argutite (GeO₂), defect pair of H at an interstitial site and an Al-for-Ge substitution (Hᵢ–Al(Ge)) / r²SCAN / binding energy of the complex ((Al(Ge)–Hᵢ) (q = 0) from Al(Ge) (q = -1) + Hᵢ (q = +1), isolated defects minus complex): 0.57 eV
orthorhombic YAuSnTe₃ [Pnma, orthorhombic] / r2SCAN+rVV10 / electron occupation of the 4d subshell per yttrium atom: 2.0 / electron occupation of the 5d subshell per gold atom: 9.7 / Au 5d-band center vs. VBM (occupied states): -4.42 eV / electron occupation of the 5s subshell per tin atom: 1.9 / Sn 5s-band center vs. VBM (occupied states): -6.38 eV / electron occupation of the 5p subshell per tin atom: 1.8